Calculated properties

| compound | space group | functional | absorption of a small sphere in water (400 to 700 nm) [μm²/μm³] | absorption of a small sphere in water (700 to 1350 nm) [μm²/μm³] |
|---|---|---|---|---|
| La6PdAu | I4/mmm | r²SCAN | 17 | 3.3 |
| Sr2Cu4AlSi | P-3m1 | r²SCAN | 32 | 5.6 |
| La6P2TeS3 | C2/m | r2SCAN+rVV10 | 11 | 28 |
| Sc2BiTe | R3m | r2SCAN+rVV10 | 12 | 5.7 |